DFT results

We ran r²SCAN+U on orthorhombic lanthanum chromite (T/K = 600) and found that its frequency at 50% cumulative lattice thermal conductivity for 100 nm grains is 73 cm⁻¹ and its frequency at 90% cumulative lattice thermal conductivity for 100 nm grains is 335 cm⁻¹. When Na3B3O5(OH)2 in Pnma is calculated with r2SCAN, the second-order elastic constant C44 is 8.0 GPa, the second-order elastic constant C55 is 38.1 GPa and the second-order elastic constant C66 is 23.8 GPa. We ran r2SCAN on Sr3Ga4O9 in #2 and found that its effective mass of electrons is 0.39 m_e. We ran PBEsol+SOC on Nb2Ga in #139 and found that its atomic volume is 16.7 A^3/atom. We ran r²SCAN+rVV10 on TaOBrCl2 in C2/m and found that its Cl 3p electron count per atom (filled states) is 5.3 and its occupied Cl 3p band center relative to the valence band maximum is -1.95 eV. When LaYCoCu in #38 is calculated with r2SCAN, the CIELAB lightness L* is 79, the CIE a* is 0.00, the CIE b* is 5 and the C*ab is 5. When In2VF6 in #14 is calculated with r²SCAN+U, the mean Bader effective charge QB of In is 1.24 e, the mean Bader effective charge QB of V is 2.11 e and the mean Bader effective charge QB of F is -0.76 e. We ran perturbation theory (r²SCAN) on ScGeSbTe4 in Pnma (temperature: 900, bands: hse06, carriers: holes, doping: 19) and found that its electronic contribution to the dielectric constant as entered in AMSET is 18.5. We ran r2SCAN on Ho2Be2GeO7 melilite and found that its EFG Vzz (Be) is -0.45 ×10²¹ V/m², its quadrupole asymmetry parameter for beryllium is 0.68, its Be quadrupolar coupling magnitude is 0.570 MHz and its highest nuclear quadrupole resonance frequency of beryllium is 0.306 MHz. We ran DD-RSH-CAM on antisite Se on the Zn sublattice in Zn3SeS2 in #9 (site 4a: 0.02 0.41 0.01) and found that its trap level Et − Ev (-1/-2) is 2.68 eV and its trap depth Ec − Et (-1/-2) is 0.97 eV. When RuRh5 in #65 is calculated with r2SCAN, the B0 is 291 GPa. When TiNiCuAl in F-43m (at 8 GPa) is calculated with PBEsol, the atomic volume is 12.2 A^3/atom. We ran r²SCAN+rVV10 shifted to the HSE06 gap on PdS2 (palladium disulfide) in #12 and found that its long-wavelength limit of the optical refractive index n∞ is 3.74, its ion-clamped dielectric constant is 14.0, its n at 589 nm is 4.14, its double refraction at long wavelengths is 1.014, its refractive-index anisotropy at 589 nm is 1.632 and its lowest photon energy with direct absorption coefficient α_dir ≥ 1 μm⁻¹ is 1.11 eV. We ran r²SCAN+rVV10 on NbW2Te2Se4 in #156 and found that its Fermi-level DOS including spin-orbit effects is 0.22 per eV per atom. We ran r2SCAN on Ca2MgRhO6 in #14 and found that its paramagnetic Curie–Weiss temperature is -194 K. We ran r²SCAN+rVV10 on aluminum arsenide (110) [F-43m]/bismuth oxyselenide (103) [I4/mmm] and found that its work of separation W_sep is 1.22 J/m^2, its shortest interatomic distance across the interface is 1.73 Å and its interface dipole (ID) is 0.82 eV. We ran MACE-MPA-0 (machine-learned potential) on CuAu-ordered copper indium sulfide and found that its min. optical phonon freq. at Γ (imag. as negative) is 67.24 cm⁻¹. We ran r2SCAN on Er5Ni2In4 in #55 and found that its 5d-projected local density of states at the Fermi level per eV per erbium atom is 0.71, its 3d-projected local density of states at the Fermi level per eV per nickel atom is 0.28, its 5s-projected local density of states at the Fermi level per eV per indium atom is 0.031 and its 5p-projected local density of states at the Fermi level per eV per indium atom is 0.36. When Mg4MnSe5 in #8 is calculated with r²SCAN+rVV10 and HSE06, the largest longitudinal component of the piezoelectric stress tensor in any direction is 0.26 C/m2, the highest longitudinal piezoelectric charge constant d is 5.3 pC/N, the largest piezoelectric shear constant d is 9.3 pC/N, the absolute hydrostatic piezoelectric constant dh is 0.0 pC/N, the largest longitudinal open-circuit electric field per unit uniaxial stress is 84.9 mV m/N and the highest thickness coupling coefficient k_t² is 1.3 %. When YRhF7 in #14 is calculated with r2SCAN, the second-order elastic constant C44 is 59.5 GPa, the second-order elastic constant C55 is 44.9 GPa, the second-order elastic constant C66 is 40.2 GPa, the second-order elastic constant C15 is 16.4 GPa, the second-order elastic constant C25 is -20.2 GPa and the second-order elastic constant C35 is -5.5 GPa. When Sr2PdSi in #160 is calculated with r²SCAN+rVV10, the energy above hull (E_hull) is 48 meV/atom, the energy of cohesion is 3.88 eV per atom and the density ρ is 3.93 g/cm^3. We ran PBEsol+DMFT at 600 K on Sr4RuO6 in #167 and found that its minimum of the magnetic-ion character at the VBM and at the CBM (DMFT, 0 if gapless or if the gap is set by a wide band) is 67 %. When LaMn6Al6 in #44 is calculated with r2SCAN, the avg. Bader vol. (La) is 21.2 Å³, the avg. Bader vol. (Mn) is 16.5 Å³ and the avg. Bader vol. (Al) is 15.3 Å³. We ran r²SCAN+rVV10 on Ca2YRh in Amm2 and found that its hyperbolic window width is 0.00 eV and its average interband dielectric loss factor ε″ over the 800–2500 nm band is 35. We ran HSE06 on Ta7Pt6 in R-3m and found that its density of states within about 0.4 eV of the Fermi energy is 0.505 states/eV per atom. When CaO2 (calcium peroxide) in #15 is calculated with HSE06, the atomic volume is 12.7 A^3/atom. We ran PBEsol on Ba2Mg2As2O in #139 (remark: doubtful: the gap is so narrow that the bands may be inverted) and found that its reciprocal of the direction-averaged inverse hole effective mass is 0.366 m_e. We ran r²SCAN+rVV10 on KNa2Tl3Cl6 in #12 and found that its heat of formation is -1.67 eV per atom. When TlAlS2 in C2/c is calculated with r2SCAN, the effective static dielectric constant seen by a point charge is 28.9. When MgIn2Po4 in I-42m is calculated with r²SCAN+rVV10, the m* of holes parallel to the (001) plane is 0.43 m_e and the effective mass of holes in the c direction is 0.53 m_e. We ran HSE06 + spin-orbit coupling on holes in the valence band of Li2CaHfF8 in #82 (remark: The holes are so heavy that they may hop rather than move in bands, which the calculation assumes) and found that its Seebeck coefficient (1e+18 cm⁻³ doping, 600 K) is 880 μV K⁻¹, its Seebeck coefficient (1e+19 cm⁻³ doping, 600 K) is 681 μV K⁻¹, its Seebeck coefficient (1e+20 cm⁻³ doping, 600 K) is 483 μV K⁻¹ and its Seebeck coefficient (1e+21 cm⁻³ doping, 600 K) is 283 μV K⁻¹. We ran r2SCAN on KNbF6 (potassium hexafluoroniobate) in #132 and found that its second-order elastic constant C11 is 31.2 GPa, its second-order elastic constant C12 is 21.2 GPa, its second-order elastic constant C13 is 16.3 GPa, its second-order elastic constant C33 is 29.2 GPa, its second-order elastic constant C44 is 1.2 GPa and its second-order elastic constant C66 is 9.9 GPa.